r²SCAN predicts that CaGaO(BO₃) in Ccc2, No. 37 has a Ca-site Vzz of -2.89 ×10²¹ V/m², a η of the EFG at Ca of 0.85, an absolute value of eQV_zz/h at the calcium nucleus of 2.86 MHz, a highest pure quadrupole resonance frequency of calcium of 0.564 MHz, a Ga-site Vzz of -3.76 ×10²¹ V/m² and a η of the EFG at Ga of 0.95.

r²SCAN predicts that Sr₂MgZn₂ in Immm, No. 71 has a Sr-site Vzz of 2.01 ×10²¹ V/m², a η of the EFG at Sr of 0.98, an absolute value of eQV_zz/h at the strontium nucleus of 14.8 MHz, a highest pure quadrupole resonance frequency of strontium of 2.27 MHz, a Mg-site Vzz of 1.43 ×10²¹ V/m² and a η of the EFG at Mg of 0.06.

r²SCAN gives KYb(SO₄)₂ in P1̄, No. 2 a K-site Vzz of -2.07 ×10²¹ V/m², a η of the EFG at K of 0.87, an absolute value of eQV_zz/h at the potassium nucleus of 3.02 MHz and a highest pure quadrupole resonance frequency of potassium of 1.69 MHz.

r²SCAN gives ZrMoP in Pnma, No. 62 a Zr-site Vzz of 1.69 ×10²¹ V/m², a η of the EFG at Zr of 0.05, an absolute value of eQV_zz/h at the zirconium nucleus of 7.20 MHz, a highest pure quadrupole resonance frequency of zirconium of 2.16 MHz, a Mo-site Vzz of 4.53 ×10²¹ V/m² and a η of the EFG at Mo of 0.94.